Ta2Rh9Zn in P4/mmm | r2SCAN meta-GGA | V/N: 14 Å3/atom